Calculated properties

r2SCAN+rVV10 gives CsK2As (cesium potassium arsenide) (Fm-3m) a total spin moment per formula unit of 0.00 μB.